LiMnO4 (space group Cmcm)
functional: r2SCAN shifted to the HSE06 gap
calculated absorption onset energy minus bandgap: 0.08 eV
photon energy hν at the 10 per micron onset of direct absorption: 2.97 eV
α_direct at λ = 589 nm: 0.00 per μm
limiting efficiency of a 0.5-micrometre-thick solar cell based on the direct absorption spectrum: 8.2 %

Cd₂AcNaO₄ (space group I4/mmm, #139)
functional: r2SCAN shifted to the HSE06 gap
calculated absorption onset energy minus bandgap: 1.03 eV
photon energy hν at the 10 per micron onset of direct absorption: 3.44 eV
α_direct at λ = 589 nm: 0.35 per μm
limiting efficiency of a 0.5-micrometre-thick solar cell based on the direct absorption spectrum: 13.6 %

EuAsO₂I (space group P2₁/m, #11)
functional: r2SCAN shifted to the HSE06 gap
calculated absorption onset energy minus bandgap: 0.02 eV
photon energy hν at the 10 per micron onset of direct absorption: 2.49 eV
α_direct at λ = 589 nm: 0.00 per μm
limiting efficiency of a 0.5-micrometre-thick solar cell based on the direct absorption spectrum: 15.5 %

C₁₅H₁₁I₂MnN₃ (space group C2/c, #15)
functional: r2SCAN+rVV10 shifted to the HSE06 gap
calculated absorption onset energy minus bandgap: 0.23 eV
photon energy hν at the 10 per micron onset of direct absorption: 3.62 eV
α_direct at λ = 589 nm: 0.00 per μm
limiting efficiency of a 0.5-micrometre-thick solar cell based on the direct absorption spectrum: 2.7 %

Co₃Zn₂O₈ (space group P6₃mc, #186)
functional: r2SCAN+U shifted to the HSE06 gap
calculated absorption onset energy minus bandgap: 0.04 eV
photon energy hν at the 10 per micron onset of direct absorption: 2.37 eV
α_direct at λ = 589 nm: 0.00 per μm
limiting efficiency of a 0.5-micrometre-thick solar cell based on the direct absorption spectrum: 15.1 %

PdY₇Br₁₂ (space group R3̄, #148)
functional: r2SCAN+rVV10 shifted to the HSE06 gap
calculated absorption onset energy minus bandgap: 0.10 eV
photon energy hν at the 10 per micron onset of direct absorption: 0.64 eV
α_direct at λ = 589 nm: 11 per μm
limiting efficiency of a 0.5-micrometre-thick solar cell based on the direct absorption spectrum: 14.5 %

IrRb₃O₂ (space group Pnnm, #58)
functional: r2SCAN+rVV10 shifted to the HSE06 gap
calculated absorption onset energy minus bandgap: 0.06 eV
photon energy hν at the 10 per micron onset of direct absorption: 3.41 eV
α_direct at λ = 589 nm: 0.00 per μm
limiting efficiency of a 0.5-micrometre-thick solar cell based on the direct absorption spectrum: 7.3 %

Mg₄P₂O (space group I4/mmm, #139)
functional: r2SCAN shifted to the HSE06 gap
calculated absorption onset energy minus bandgap: 0.91 eV
photon energy hν at the 10 per micron onset of direct absorption: 3.49 eV
α_direct at λ = 589 nm: 0.00 per μm
limiting efficiency of a 0.5-micrometre-thick solar cell based on the direct absorption spectrum: 3.5 %

Mn₂CaSb₂ (space group P3̄m1, #164)
functional: r2SCAN+rVV10 shifted to the HSE06 gap
calculated absorption onset energy minus bandgap: 1.08 eV
photon energy hν at the 10 per micron onset of direct absorption: 2.30 eV
α_direct at λ = 589 nm: 6.3 per μm
limiting efficiency of a 0.5-micrometre-thick solar cell based on the direct absorption spectrum: 8.0 %

ZrMgNa₂Te₄ (space group P2/m, #10)
functional: r2SCAN+rVV10 shifted to the HSE06 gap
calculated absorption onset energy minus bandgap: 0.03 eV
photon energy hν at the 10 per micron onset of direct absorption: 1.88 eV
α_direct at λ = 589 nm: 28 per μm
limiting efficiency of a 0.5-micrometre-thick solar cell based on the direct absorption spectrum: 20.8 %

2H-NbLiSe₂ (space group P6₃/mmc, #194)
functional: r2SCAN shifted to the HSE06 gap
calculated absorption onset energy minus bandgap: 0.65 eV
photon energy hν at the 10 per micron onset of direct absorption: 1.69 eV
α_direct at λ = 589 nm: 23 per μm
limiting efficiency of a 0.5-micrometre-thick solar cell based on the direct absorption spectrum: 15.3 %

HgP₂ (space group P2₁/c, #14)
functional: r2SCAN shifted to the HSE06 gap
calculated absorption onset energy minus bandgap: 0.17 eV
photon energy hν at the 10 per micron onset of direct absorption: 1.51 eV
α_direct at λ = 589 nm: 10 per μm
limiting efficiency of a 0.5-micrometre-thick solar cell based on the direct absorption spectrum: 19.8 %

IrAgTlF₆ (space group C2, #5)
functional: r2SCAN shifted to the HSE06 gap
calculated absorption onset energy minus bandgap: 0.08 eV
photon energy hν at the 10 per micron onset of direct absorption: 2.07 eV
α_direct at λ = 589 nm: 13 per μm
limiting efficiency of a 0.5-micrometre-thick solar cell based on the direct absorption spectrum: 11.2 %

RhCoSr₂O₅ (space group Cmc2₁, #36)
functional: r2SCAN+U shifted to the HSE06 gap
calculated absorption onset energy minus bandgap: 0.01 eV
photon energy hν at the 10 per micron onset of direct absorption: 2.25 eV
α_direct at λ = 589 nm: 0.00 per μm
limiting efficiency of a 0.5-micrometre-thick solar cell based on the direct absorption spectrum: 18.7 %

ZrNp₂Rb₂S₆ (space group C2/m, #12)
functional: r2SCAN+rVV10 shifted to the HSE06 gap
calculated absorption onset energy minus bandgap: 0.30 eV
photon energy hν at the 10 per micron onset of direct absorption: 1.58 eV
α_direct at λ = 589 nm: 36 per μm
limiting efficiency of a 0.5-micrometre-thick solar cell based on the direct absorption spectrum: 24.1 %

Cs₃Ge₂Cl₇ (space group I4/mmm, #139)
functional: r2SCAN+rVV10 shifted to the HSE06 gap
calculated absorption onset energy minus bandgap: 0.00 eV
photon energy hν at the 10 per micron onset of direct absorption: 2.65 eV
α_direct at λ = 589 nm: 6.5 per μm
limiting efficiency of a 0.5-micrometre-thick solar cell based on the direct absorption spectrum: 26.6 %

W₂ScCuO₈ (space group P1̄, #2)
functional: r2SCAN shifted to the HSE06 gap
calculated absorption onset energy minus bandgap: 0.20 eV
photon energy hν at the 10 per micron onset of direct absorption: 2.64 eV
α_direct at λ = 589 nm: 0.00 per μm
limiting efficiency of a 0.5-micrometre-thick solar cell based on the direct absorption spectrum: 14.5 %

U₃LiNa₃S₈ (space group R3̄m, #166)
functional: r2SCAN shifted to the HSE06 gap
calculated absorption onset energy minus bandgap: 0.08 eV
photon energy hν at the 10 per micron onset of direct absorption: 2.41 eV
α_direct at λ = 589 nm: 0.00 per μm
limiting efficiency of a 0.5-micrometre-thick solar cell based on the direct absorption spectrum: 14.6 %

PtNiBi₂O₆ (space group R3, #146)
functional: r2SCAN+U shifted to the HSE06 gap
calculated absorption onset energy minus bandgap: 0.19 eV
photon energy hν at the 10 per micron onset of direct absorption: 3.20 eV
α_direct at λ = 589 nm: 0.00 per μm
limiting efficiency of a 0.5-micrometre-thick solar cell based on the direct absorption spectrum: 9.0 %

CaSb2S4 (space group C2)
functional: r2SCAN+rVV10 shifted to the HSE06 gap
calculated absorption onset energy minus bandgap: 0.53 eV
photon energy hν at the 10 per micron onset of direct absorption: 3.09 eV
α_direct at λ = 589 nm: 0.00 per μm
limiting efficiency of a 0.5-micrometre-thick solar cell based on the direct absorption spectrum: 9.9 %

PtAgLi₂Cl₈ (space group P1̄, #2)
functional: r2SCAN shifted to the HSE06 gap
calculated absorption onset energy minus bandgap: 0.02 eV
photon energy hν at the 10 per micron onset of direct absorption: 1.38 eV
α_direct at λ = 589 nm: 0.16 per μm
limiting efficiency of a 0.5-micrometre-thick solar cell based on the direct absorption spectrum: 27.8 %

PuCdCsTe₃ (space group Cmcm, #63)
functional: r2SCAN+rVV10 shifted to the HSE06 gap
calculated absorption onset energy minus bandgap: 0.54 eV
photon energy hν at the 10 per micron onset of direct absorption: 2.46 eV
α_direct at λ = 589 nm: 0.15 per μm
limiting efficiency of a 0.5-micrometre-thick solar cell based on the direct absorption spectrum: 13.1 %

Sr₄AsSe₂I (space group P2/m, #10)
functional: r2SCAN+rVV10 shifted to the HSE06 gap
calculated absorption onset energy minus bandgap: 0.37 eV
photon energy hν at the 10 per micron onset of direct absorption: 2.71 eV
α_direct at λ = 589 nm: 3.5 per μm
limiting efficiency of a 0.5-micrometre-thick solar cell based on the direct absorption spectrum: 23.7 %

Ca3Hf3WN8 (space group R-3m)
functional: r2SCAN shifted to the HSE06 gap
calculated absorption onset energy minus bandgap: 0.68 eV
photon energy hν at the 10 per micron onset of direct absorption: 2.63 eV
α_direct at λ = 589 nm: 1.2 per μm
limiting efficiency of a 0.5-micrometre-thick solar cell based on the direct absorption spectrum: 14.8 %

Cs2Zn2CrTe4 (space group C2/m)
functional: r2SCAN+rVV10 shifted to the HSE06 gap
calculated absorption onset energy minus bandgap: 0.55 eV
photon energy hν at the 10 per micron onset of direct absorption: 3.06 eV
α_direct at λ = 589 nm: 0.00 per μm
limiting efficiency of a 0.5-micrometre-thick solar cell based on the direct absorption spectrum: 8.1 %

TiSiTe₃ (space group R3̄, #148)
functional: r2SCAN+rVV10 shifted to the HSE06 gap
calculated absorption onset energy minus bandgap: 0.30 eV
photon energy hν at the 10 per micron onset of direct absorption: 1.46 eV
α_direct at λ = 589 nm: 44 per μm
limiting efficiency of a 0.5-micrometre-thick solar cell based on the direct absorption spectrum: 24.1 %

BeCu₂SiTe₄ (space group I4̄2m, #121)
functional: r2SCAN+rVV10 shifted to the HSE06 gap
calculated absorption onset energy minus bandgap: 0.33 eV
photon energy hν at the 10 per micron onset of direct absorption: 1.74 eV
α_direct at λ = 589 nm: 10 per μm
limiting efficiency of a 0.5-micrometre-thick solar cell based on the direct absorption spectrum: 20.5 %

HgC₁₂N₆H₈Br₂ (space group P1̄, #2)
functional: r2SCAN+rVV10 shifted to the HSE06 gap
calculated absorption onset energy minus bandgap: 0.04 eV
photon energy hν at the 10 per micron onset of direct absorption: 3.82 eV
α_direct at λ = 589 nm: 0.00 per μm
limiting efficiency of a 0.5-micrometre-thick solar cell based on the direct absorption spectrum: 9.8 %

IrInS (space group Pmn2₁, #31)
functional: r2SCAN shifted to the HSE06 gap
calculated absorption onset energy minus bandgap: 0.33 eV
photon energy hν at the 10 per micron onset of direct absorption: 1.67 eV
α_direct at λ = 589 nm: 30 per μm
limiting efficiency of a 0.5-micrometre-thick solar cell based on the direct absorption spectrum: 21.3 %

PdAg₂F₈ (space group C2/m, #12)
functional: r2SCAN shifted to the HSE06 gap
calculated absorption onset energy minus bandgap: 0.34 eV
photon energy hν at the 10 per micron onset of direct absorption: 2.49 eV
α_direct at λ = 589 nm: 0.00 per μm
limiting efficiency of a 0.5-micrometre-thick solar cell based on the direct absorption spectrum: 11.5 %

Ca₄SrTe₅ (space group I4/mmm, #139)
functional: r2SCAN shifted to the HSE06 gap+SOC
calculated absorption onset energy minus bandgap: 1.03 eV
photon energy hν at the 10 per micron onset of direct absorption: 3.34 eV
α_direct at λ = 589 nm: 0.00 per μm
limiting efficiency of a 0.5-micrometre-thick solar cell based on the direct absorption spectrum: 3.2 %

Na₄Se₃S (space group P3m1, #156)
functional: r2SCAN shifted to the HSE06 gap
calculated absorption onset energy minus bandgap: 0.02 eV
photon energy hν at the 10 per micron onset of direct absorption: 3.13 eV
α_direct at λ = 589 nm: 3.5 per μm
limiting efficiency of a 0.5-micrometre-thick solar cell based on the direct absorption spectrum: 29.0 %